Simulation summary

BeCd3Se4 (P-43m), (210) surface plane, outermost layer Se, subsurface CdBe, from the bulk band edges; DFT-HSE06; surface electron affinity χ 4.74 eV
half-Heusler SnAuY, (100) surface plane, outermost layer half a plane of Au, subsurface YSn, from the bulk band edges; DFT-r2SCAN; surface electron affinity χ 3.72 eV
MnSe2O5 (C2/c), (001) surface plane, outermost layer Se, subsurface O, from the bulk band edges; DFT-HSE06; surface electron affinity χ 2.63 eV
K2Sn2O3 (I213), (100) surface, ending in half a plane of K4O2 over O, from the bulk band edges; DFT-r2SCAN (remark: The ionisation energy lies outside the usual range, so it may be wrong); surface electron affinity χ -0.25 eV